Calculated properties

[PBEsol+DMFT] tetragonal Nb3Al in P4/mmm, shear strain of +3% between the [110] and [001] directions: Sommerfeld coefficient = 7.496 mJ/(mol K²) [measured: unstrained Nb3Al (Pm-3n): Sommerfeld coefficient 31.808 mJ/(mol K²) (solid-state reacted powder, not annealed)]
[r²SCAN] tetragonal LaYRu4P4 in P4/mmm: isochoric heat capacity C_V at T = 50 K = 50 J/(mol K), isochoric heat capacity C_V at T = 100 K = 121 J/(mol K), isochoric heat capacity C_V at T = 200 K = 195 J/(mol K), isochoric heat capacity C_V at T = 298 K = 222 J/(mol K), isochoric heat capacity C_V at T = 600 K = 242 J/(mol K), isochoric heat capacity C_V at T = 1000 K = 247 J/(mol K)
[r²SCAN] tetragonal MgHf2Rh3 in P4/mmm: hull distance = 25 meV atom⁻¹, energy of cohesion = 6.02 eV atom⁻¹, density of states at the Fermi energy = 0.47 per eV per atom, γ_band = 6.72 mJ/(mol K²), ρ = 11.52 g/cm³, ΔE_f with SOC = -0.900 eV atom⁻¹
[r²SCAN] WMoRh in I4mm: hull distance = 102 meV atom⁻¹, energy of cohesion = 6.38 eV atom⁻¹, density of states at the Fermi energy = 0.39 per eV per atom, γ_band = 2.76 mJ/(mol K²), ρ = 14.08 g/cm³, ΔE_f with SOC = -0.026 eV atom⁻¹
[PBEsol+DMFT] tetragonal MoPdNi2Ge2 in P4mm: Sommerfeld coefficient = 11.136 mJ/(mol K²)
[r²SCAN] tetragonal La2Rh3ZnGe4 in P-4m2: hull distance = 45 meV atom⁻¹, energy of cohesion = 4.94 eV atom⁻¹, density of states at the Fermi energy = 0.54 per eV per atom, γ_band = 12.8 mJ/(mol K²), ρ = 8.27 g/cm³
[r²SCAN, harmonic] rhombohedral Al2Cr3O12 in R-3: ratio of the frequencies just above and just below the lowest phonon gap in r2SCAN (1 for a gapless spectrum) = 1.05, r2SCAN ZPE = 84.8 meV atom⁻¹, r2SCAN vibrational entropy at 298 K = 291 J/(mol K)
[r²SCAN] Ba4AgTi3O12 in Im-3m: hull distance = 66 meV atom⁻¹, energy of cohesion = 5.79 eV atom⁻¹, density of states at the Fermi energy = 0.17 per eV per atom, γ_band = 7.8 mJ/(mol K²), ρ = 6.31 g/cm³
[PBEsol+DMFT] Pb2TiRuO6 in P4/mmm: Sommerfeld coefficient = 20.27 mJ/(mol K²)
[r²SCAN] orthorhombic Mg5HfAu6 in Immm: hull distance = 20 meV atom⁻¹, energy of cohesion = 3.54 eV atom⁻¹, density of states at the Fermi energy = 0.34 per eV per atom, γ_band = 9.6 mJ/(mol K²), ρ = 11.4 g/cm³, ΔE_f with SOC = -0.602 eV atom⁻¹
[r²SCAN] Nb3Te4 in P63/m: Δ_SC = 0.62 meV, relative spread of SC gap values = 93 %, London magnetic penetration depth = 160 nm, SC coherence length (ξ) = 43 nm, renormalized Sommerfeld coefficient γ_0(1 + λ_ep) = 16 mJ/(K² mol of formula units), total DOS at the Fermi level (both spins) = 0.57 per eV per atom [measured: Sommerfeld coefficient 18.69 mJ/(mol K²)]
[r²SCAN+rVV10] monoclinic La4Bi3Se in P2/c: hull distance = 15 meV atom⁻¹, energy of cohesion = 4.94 eV atom⁻¹, density of states at the Fermi energy = 0.33 per eV per atom, γ_band = 6.16 mJ/(mol K²), ρ = 7.63 g/cm³, ΔE_f with SOC = -1.523 eV atom⁻¹
[PBEsol+DMFT] orthorhombic PdCo2PtGe2 in Amm2, P = 4.5 GPa: Sommerfeld coefficient = 28.368 mJ/(mol K²)
[PBEsol+DMFT] hexagonal TiS in P-6m2: Sommerfeld coefficient = 0.838 mJ/(mol K²)
[r²SCAN+U] NiGa(BO3)2 in P-1: isochoric heat capacity C_V at T = 50 K = 9 J/(mol K), isochoric heat capacity C_V at T = 100 K = 44 J/(mol K), isochoric heat capacity C_V at T = 200 K = 110 J/(mol K), isochoric heat capacity C_V at T = 298 K = 151 J/(mol K), isochoric heat capacity C_V at T = 600 K = 210 J/(mol K), isochoric heat capacity C_V at T = 1000 K = 233 J/(mol K)
[r²SCAN+U] monoclinic FeTaO4 in P2/c: isochoric heat capacity C_V at T = 50 K = 13.2 J/(mol K), isochoric heat capacity C_V at T = 100 K = 40.8 J/(mol K), isochoric heat capacity C_V at T = 200 K = 87.0 J/(mol K), isochoric heat capacity C_V at T = 298 K = 112.2 J/(mol K), isochoric heat capacity C_V at T = 600 K = 138.0 J/(mol K), isochoric heat capacity C_V at T = 1000 K = 145.2 J/(mol K)